DFT results

## Ga1 Nd3 Ni1 S7 in P6_3
r2SCAN results
maximum atomic-sphere spin moment excluding 4f moments: 1.39 Bohr magnetons
mean spin splitting ⟨ΔEs⟩ of the filled bands (topmost 1 eV): 0.020 eV
average spin splitting in the lowest 1 eV of unoccupied states: 0.009 eV
min E(other magnetic orders) − min E(altermagnetic orders): -0.1 meV per magnetic atom